| Crystal | Symmetry | Functional | Result |
|---|---|---|---|
| trigonal InGa2SbAs2 | P3m1 | DFT-PBE | unit cell volume (Z = 1) 166.8 Å³ |
| tetragonal ZnTl2SnP4 | I-42m | DFT (LDA) | volume of the conventional unit cell (16 atoms) 384.1 Å³ |
| orthorhombic Al2NP | Pmc21 | DFT-r2SCAN | volume of the conventional unit cell (8 atoms) 117.6 Å³ |
| orthorhombic Sc2SeS2 | Immm | r2SCAN+rVV10 | cell volume V (Z = 2) 225.4 Å³ |
| orthorhombic IrPtGe2 | Pmn21 | DFT-r2SCAN | unit cell volume 127.3 Å³; number of formula units Z 2 |
| CoSn2 | I4/mcm | optB88-vdW | cell volume 228.8 Å³; number of atoms in the cell 12 |
| tetragonal Ag16InAl8B7S32 | I-4 | B3LYP | unit cell volume 2572 Å³; number of formula units Z 2 |
| SrIn2O4 | Pnma | r2SCAN+rVV10 | unit cell volume 368.8 Å³; number of atoms in the cell 28 |
| PdTiO4 | Cmmm | DFT-r2SCAN | volume of the conventional unit cell 126.2 Å³; number of formula units Z 2 |
| tetragonal YAsV2O8 | I-4m2 | rev-vdW-DF2+U | unit cell volume (Z = 2) 310.5 Å³ |
| tetragonal FePd3Zn2 | P4/mmm | DFT-r2SCAN | unit-cell volume 83.28 Å³; number of atoms in the cell 6 |
| antiperovskite Sr3NSb | Pm-3m | AM05 | unit-cell volume (5 atoms) 137.2 Å³; volume per atom 27.43 Å³ |